When rock-salt calcium polonide is calculated with r2SCAN+rVV10, the volume of the unit cell is 274.7 Å³, the number of formula units Z is 4 and the volume per atom is 34.34 Å³.
We ran MACE-MPA-0 (machine-learned potential) on GdCoGa2 (Cmmm, no. 65) and found that its volume of the unit cell is 294.0 Å³, its number of atoms in the cell is 16 and its volume per atom is 18.38 Å³.
When Y4AsTe3 (Cmmm, no. 65) is calculated with r2SCAN meta-GGA, the volume of the unit cell is 452.8 Å³, the number of formula units Z is 2 and the volume per atom is 28.30 Å³.
We ran GGA-PBEsol on Pb2NbSnO6 (P4/mmm, no. 123) and found that its volume of the unit cell is 135.3 Å³ and its number of atoms in the cell is 10.
We ran PET-OMAD-S (machine-learned potential) on Sc3GaAl3Ge2 (P-62m, no. 189) and found that its volume of the unit cell is 158.0 Å³ and its number of formula units Z is 1.
When LuSc2N3 (Immm, no. 71) is calculated with HSE06 hybrid DFT, the volume of the unit cell (12 atoms) is 144.5 Å³.
When Ga6AlN6Sb (R3m, no. 160) is calculated with r2SCAN meta-GGA, the volume of the unit cell (hexagonal axes, 42 atoms) is 570.5 Å³.
We ran r2SCAN meta-GGA on SrLa2Nb2WO12 (C2/c, no. 15) and found that its volume of the unit cell is 1029 Å³ and its number of formula units Z is 4.
We ran optB88-vdW on Ca2YCu3 (P4/mmm, no. 123) and found that its volume of the unit cell is 129.6 Å³ and its number of atoms in the cell is 6.
We ran r2SCAN meta-GGA on A15 V3Pd and found that its volume of the unit cell is 109.6 Å³, its number of atoms in the cell is 8 and its volume per atom is 13.70 Å³.
We ran r2SCAN meta-GGA on Sr2ZnGa3Al4 (P-4m2, no. 115) and found that its volume of the unit cell is 209.5 Å³ and its number of formula units Z is 1.
We ran MACE-MPA-0 (machine-learned potential) on ilmenite-type potassium metaantimonate and found that its volume of the unit cell (hexagonal axes, 30 atoms) is 479.8 Å³.